At the DFT (PBEsol) level, Fe₂TiScC in P4/mmm, No. 123 (remark: doubtful) shows a unit-cell volume of 60.27 Å³, a number of formula units Z of 1 and a volume per atom of 12.05 Å³.
At the r2SCAN meta-GGA level, Ca₃Si₂O₇ in Ima2, No. 46 shows a unit-cell volume of 1278 Å³ and a number of atoms in the cell of 96.